First-principles data

Within r2SCAN, CuSe (Cmcm) is found to have a bare Drude plasma energy of 3.23 eV, a lowest principal unscreened plasma frequency of 1.36 eV, a position of the lowest plasmon resonance of 1.75 eV, a width of the transparent window on the high-energy side of the plasmon of 0.00 eV and a solar-weighted absorptance of an optically thick sample of 60 %. GaCuPdCa (No. 160) was studied in r2SCAN, where its 3d-projected local density of states at the Fermi level per eV per calcium atom equals 0.27, its 4d-projected local density of states at the Fermi level per eV per palladium atom equals 0.22, its 3d-projected local density of states at the Fermi level per eV per copper atom equals 0.11, its 4s-projected local density of states at the Fermi level per eV per gallium atom equals 0.053 and its 4p-projected local density of states at the Fermi level per eV per gallium atom equals 0.79. Within r²SCAN + SOC, Cr3Ag2SbS8 (No. 166) is found to have a local orbital moment on Ag for spin quantisation along the c axis of 0.003 μ_B and an orbital contribution to the Ag magnetic moment with spins oriented along the a axis of 0.000 μ_B. IrPdF6 (No. 148) was studied in r2SCAN, where its fractional change in magnetic moment per fractional change in volume equals 0.32 and its hydrostatic bulk modulus equals 37.1 GPa. Within r²SCAN+D3(BJ)-ATM, NbSe2Br2 (No. 12) (remark: doubtful) is found to have an average electron effective mass of 0.80 mₑ. Within HSE06, wurtzite zinc oxide (No. 186) is found to have a calculated bandgap energy of 2.53 eV. In experiments on it, the band gap is 3.44 eV (0 K). Within vdW-DF, AlZnPtRu (No. 216) is found to have a cell volume per atom of 14.6 Å3/atom. V3Sr2O8 (No. 12) was studied in Boltzmann equation in r²SCAN+U, where its r2SCAN+U average phonon linewidth-to-frequency ratio at 300 K equals 8.6 %. GaZr2Te (No. 63) was studied in r²SCAN+rVV10, where its small-sphere absorption in water over the 400–700 nm range equals 14 μm²/μm³ and its small-sphere absorption in water over the 700–1350 nm range equals 6.0 μm²/μm³. A (110) slab of wolframite-type manganese molybdate (2 O termination above MnMo) was studied in r²SCAN+U, where its magnetic moment within the atomic spheres of the uppermost Mn atoms equals 4.00 μ_B. MnNi5Te (P4/mmm) was studied in r2SCAN, where its Mn 3d electron count per atom (filled states) equals 5.6, its manganese 3d band centre (filled states only, Fermi level at zero) equals -2.74 eV, its Ni 3d electron count per atom (filled states) equals 8.9, its nickel 3d band centre (filled states only, Fermi level at zero) equals -2.06 eV, its Te 5s electron count per atom (filled states) equals 1.8 and its tellurium 5s band centre (filled states only, Fermi level at zero) equals -12.93 eV. SrN (C2/m) was studied in r²SCAN+D3(BJ), where its calculated bandgap energy equals 0.00 eV.